[PBEsol+D3(BJ)] ilmenite-type ZnGeO3 [#148]: unit cell volume (hexagonal axes, 30 atoms) = 296.0 Å³
[r²SCAN+rVV10] tetragonal AuCuI2 [#122]: cell volume (16 atoms) = 473.4 Å³
[PET-OMAD-S (machine-learned potential)] rhombohedral InCuTe2 [#160]: volume of the conventional unit cell (hexagonal axes) = 354.9 Å³, number of atoms in the cell = 12
[r²SCAN] Ta2VSi2 [P4/mbm]: volume of the conventional unit cell (10 atoms) = 148.4 Å³, volume per atom = 14.84 Å³
[SevenNet-l3i5 (machine-learned potential)] spinel Fe2GeO4: conventional cell volume = 621.1 Å³, number of atoms in the cell = 56
[r²SCAN] orthorhombic PbAlFe14 [#65]: conventional cell volume (32 atoms) = 405.6 Å³
[GFN1-xTB (tight binding)] orthorhombic AlInPAs [#25]: volume of the conventional unit cell (8 atoms) = 193.0 Å³
[GGA-PBEsol] Ti2NbN3 [I4/mmm]: unit cell volume (12 atoms) = 116.9 Å³